{"formula": "ordered CaIrGa0.5Al1.5", "sg": "Cm", "xc": "DFT-r2SCAN", "states at the Fermi level per eV per atom of its element (Ca 3d)": 0.30, "states at the Fermi level per eV per atom of its element (Ir 5d)": 0.38, "states at the Fermi level per eV per atom of its element (Ga 4s)": 0.045, "states at the Fermi level per eV per atom of its element (Ga 4p)": 0.43, "states at the Fermi level per eV per atom of its element (Al 3p)": 0.41}
{"formula": "CdIr3", "sg": "Imm2", "xc": "DFT-HSE06", "calculated band gap [eV]": 0.0}
{"formula": "LaSbSr3Te3", "sg": "P4/mmm", "case": "(100) face", "xc": "r²SCAN+rVV10", "surface energy [J/m²]": 0.5}
{"formula": "Rb2NaVOF5", "sg": "I4mm", "xc": "r²SCAN+U", "rms displacement along one axis at 0 K (Rb) [Å]": 0.049, "rms displacement along one axis at 0 K (Na) [Å]": 0.062, "rms displacement along one axis at 0 K (V) [Å]": 0.040, "rms displacement along one axis at 0 K (O) [Å]": 0.065, "rms displacement along one axis at 0 K (F) [Å]": 0.067}
{"formula": "LaAu2Al4Ge", "sg": "P4/nmm", "xc": "DFT-r2SCAN", "shear modulus [GPa]": 56.8, "Young's modulus [GPa]": 145, "Poisson ratio": 0.27, "density [g/cm³]": 7.59, "hydrostatic bulk modulus [GPa]": 105, "universal anisotropy index": 0.24}
{"formula": "Ta3Se4", "sg": "C2/m", "xc": "DFT-r2SCAN", "resistivity times mean free path along worst axis [×10⁻¹⁶ Ω m²]": 55.5}
{"formula": "AgAuHfTi", "sg": "P4mm", "xc": "DFT-r2SCAN", "quadrupole coupling size (Ti) [MHz]": 11.9, "highest NQR line (Ti) [MHz]": 2.55, "field gradient Vzz (Ag) [×10²¹ V/m²]": -5.17, "field gradient's asymmetry (Ag)": 0.00}
{"formula": "AgP15", "sg": "P-1", "case": "valence-band holes", "xc": "HSE06+SOC", "Seebeck coefficient at 600 K (doping 1e+18 per cm³) [μV/K]": 652, "Seebeck coefficient at 600 K (doping 1e+19 per cm³) [μV/K]": 454, "Seebeck coefficient at 600 K (doping 1e+20 per cm³) [μV/K]": 258, "Seebeck coefficient at 600 K (doping 1e+21 per cm³) [μV/K]": 66}